Computed values

Q: What does DFT (r2SCAN) give for Ba2Zn4Ga (P21/m)?
A: The permittivity at 633 nm (ε1) is -3.5 and the permittivity at 633 nm (ε2) is 17.